Computed values

crystal, symmetry, method, mean distance from the Sn site to its 8 nearest neighbours [Å]
monoclinic CaSnC4N4S4, C2, HSE06, 2.995